Q: What does r2SCAN meta-GGA give for NpAl3 (space group Pm-3m)?
A: The volume of the unit cell is 77.68 Å³ and the number of atoms in the cell is 4.